Calculated properties

Task: estimate the r2SCAN result for rhombohedral SrPd2Al (space group R-3m, #166).
Answer: Re εr at 633 nm wavelength -5.1 and optical dielectric constant (imaginary part, 633 nm) 4.8

Task: estimate the r2SCAN result for a dilute Cu impurity in tetragonal Sc2Rh5ZnB2 (space group P4/mbm, #127) (remark: it replaces Sc).
Answer: enthalpy of dissolution per solute atom at saturation -0.38 eV and solute relaxation volume -5.6 Å³ per solute atom

Task: estimate the r²SCAN with HSE06 band edges result for Cl on O's site in InNbO4 (space group C2/m) (site 4i at 0.13 0 0.99) (remark: further charges may be stable).
Answer: no-phonon line energy for hole trapping by the defect in charge state 0 3.86 eV, reorganisation energy λ for hole capture by a centre of charge 0 0.77 eV, average phonon energy ⟨ħω⟩ for hole trapping at a defect of charge 0 79 meV, classical hole capture barrier (q = 0) 3.10 eV, emission peak energy for radiative hole capture in charge state 0 3.09 eV and 300 K emission peak width (FWHM) for capture of a VBM hole by the 0 charge state 0.61 eV

Q: What does r2SCAN give for WSi (space group P4/nmm)?
A: The total DOS at the Fermi energy calculated with SOC is 0.18 per eV per atom and the E_coh (SOC) is 6.34 eV/atom.